DFT results

At the PET-MAD-S 1.6 (machine-learned potential) level, antiperovskite MgCNi3 ((001)-plane biaxial strain: +1%) shows a lowest Γ-point phonon frequency excluding acoustic modes (imaginary reported as negative) of 152.6 1/cm.